LuYAu2 intermetallic [Fm-3m] by r2SCAN with the coupling to phonons => electronic heat capacity coefficient γel (r2SCAN functional) 7.16 mJ/(mol K²)
Pd3Pb intermetallic [I4/mmm] by r2SCAN with the coupling to phonons => electronic heat capacity coefficient γel (r2SCAN functional) 3.89 mJ/(mol K²)
titanium boride (Ti3B4) [Immm] by r2SCAN with the coupling to phonons => electronic heat capacity coefficient γel (r2SCAN functional) 5.97 mJ/(mol K²)
Ba2AgO2Cl2 [I4/mmm] by r2SCAN with the coupling to phonons => electronic heat capacity coefficient γel (r2SCAN functional) 2.08 mJ/(mol K²)
ThBiPo [P4/nmm] by r2SCAN with the coupling to phonons => electronic heat capacity coefficient γel (r2SCAN functional) 3.91 mJ/(mol K²)
fluorite-type NbH2 [Fm-3m] by r2SCAN with the coupling to phonons => electronic heat capacity coefficient γel (r2SCAN functional) 3.12 mJ/(mol K²)
PtCuBe [Cmcm] by r2SCAN with the coupling to phonons => electronic heat capacity coefficient γel (r2SCAN functional) 2.73 mJ/(mol K²)
antiperovskite La3AlN [Pm-3m] by r2SCAN with the coupling to phonons => electronic heat capacity coefficient γel (r2SCAN functional) 7.37 mJ/(mol K²)